Calculations on NbAu (Pmmn, orthorhombic) with r2SCAN, harmonic, at constant volume yield a harmonic heat capacity at 298 K by r2SCAN of 48.0 J/(mol K).

With r2SCAN+rVV10, harmonic, at constant volume, we obtain for copper(I) dicyanamide (CuC2N3) (Cmcm, orthorhombic) a harmonic heat capacity at 298 K by r2SCAN of 98.4 J/(mol K).

Experiment gives Mg3Al2Si3O12 (Ia-3d) a heat capacity of 325.5 J/(mol K) (pyrope garnet, 300 K). With r2SCAN, harmonic, at constant volume, we obtain for pyrope (Mg3Al2Si3O12) a harmonic heat capacity at 298 K by r2SCAN of 326 J/(mol K).

With r2SCAN, harmonic, at constant volume, we obtain for Y6IrS5 (C2/m, monoclinic) a harmonic heat capacity at 298 K by r2SCAN of 280 J/(mol K).

With r2SCAN, harmonic, at constant volume, we obtain for Ti7GaC8 (Fm-3m, cubic) a harmonic heat capacity at 298 K by r2SCAN of 285 J/(mol K).

Calculations on Ga3F8 (C2/c, monoclinic) with r2SCAN, harmonic, at constant volume yield a harmonic heat capacity at 298 K by r2SCAN of 226 J/(mol K).

Experiment gives MgTiO3 (R-3) a heat capacity of 91.19 J/(mol K) (298 K). Calculations on geikielite (magnesium titanate) (MgTiO3) with r2SCAN, harmonic, at constant volume yield a harmonic heat capacity at 298 K by r2SCAN of 90.5 J/(mol K).

With r2SCAN, harmonic, at constant volume, we obtain for Tl2Cd2TeO6 (C2/m, monoclinic) a harmonic heat capacity at 298 K by r2SCAN of 229 J/(mol K).

Calculations on ordered AlSb0.75As0.25 (P-43m, cubic) with r2SCAN+rVV10, harmonic, at constant volume yield a harmonic heat capacity at 298 K by r2SCAN of 45.0 J/(mol K).

Calculations on orthorhombic ruthenium sesquisilicide (Ru2Si3) with r2SCAN, harmonic, at constant volume yield a harmonic heat capacity at 298 K by r2SCAN of 106.0 J/(mol K).

Calculations on ordered Mg0.5Cd0.5Se (P-4m2, tetragonal) with r2SCAN+rVV10, harmonic, at constant volume yield a harmonic heat capacity at 298 K by r2SCAN of 47.0 J/(mol K).

With r2SCAN, harmonic, at constant volume, we obtain for Ti3SnN2 (P63/mmc, hexagonal) a harmonic heat capacity at 298 K by r2SCAN of 121.8 J/(mol K).

Calculations on Ba3Zn2Sb4 (C2/m) with r2SCAN+rVV10, harmonic, at constant volume yield a harmonic heat capacity at 298 K by r2SCAN of 219.6 J/(mol K).

With r2SCAN+rVV10, harmonic, at constant volume, we obtain for Sr4BiNTe (I4mm, tetragonal) a harmonic heat capacity at 298 K by r2SCAN of 165.9 J/(mol K).

With r2SCAN, harmonic, at constant volume, we obtain for ScSbO4 (I-4m2) a harmonic heat capacity at 298 K by r2SCAN of 109.2 J/(mol K).

With r2SCAN, harmonic, at constant volume, we obtain for ScNi4Zn8 (I4/mmm, tetragonal) (element: Sc) a harmonic heat capacity at 298 K by r2SCAN of 306 J/(mol K).

With r2SCAN, harmonic, at constant volume, we obtain for Co5Be3GeSi (R3m, rhombohedral) a harmonic heat capacity at 298 K by r2SCAN of 203 J/(mol K).

With r2SCAN, harmonic, at constant volume, we obtain for ordered Hf0.2Zr0.8C (I4/mmm, tetragonal) (element: C) a harmonic heat capacity at 298 K by r2SCAN of 37.8 J/(mol K).

Calculations on Sr4La4Al6WSiO24 (R3) with r2SCAN, harmonic, at constant volume yield a harmonic heat capacity at 298 K by r2SCAN of 748 J/(mol K).

Calculations on Sc4As3Se (Cmmm, orthorhombic) with r2SCAN, harmonic, at constant volume yield a harmonic heat capacity at 298 K by r2SCAN of 186.4 J/(mol K).

With r2SCAN, harmonic, at constant volume, we obtain for CsCl-type MgPd a harmonic heat capacity at 298 K by r2SCAN of 46.2 J/(mol K).

Calculations on Sb2OF8 (C2/c, monoclinic) with r2SCAN+rVV10, harmonic, at constant volume yield a harmonic heat capacity at 298 K by r2SCAN of 217 J/(mol K).

Calculations on KLi2BO3 (Pnma, orthorhombic) with r2SCAN+rVV10, harmonic, at constant volume yield a harmonic heat capacity at 298 K by r2SCAN of 116.9 J/(mol K).

Calculations on Nb2SnB3 (Cmmm) with r2SCAN, harmonic, at constant volume yield a harmonic heat capacity at 298 K by r2SCAN of 109.2 J/(mol K).